Simulation summary

Calculations on ScZrFe2Ge2C (No. 8) with r²SCAN yield an elastic constant (C46) of -3.2 GPa. With r²SCAN, we obtain for La3CrS6 (Pnnm) a mean electron effective mass of 0.58 electron masses. Calculations on Pb3NiNb3SbO13 (No. 9) with r²SCAN yield a net magnetic moment of 0.00 μB per atom. Calculations on AuAsO3 (No. 12) with r²SCAN yield an elastic constant (C44) of 11.4 GPa, an elastic constant (C55) of 25.6 GPa, an elastic constant (C66) of 57.2 GPa, an elastic constant (C15) of 6.3 GPa, an elastic constant (C25) of 1.1 GPa and an elastic constant (C35) of 28.1 GPa.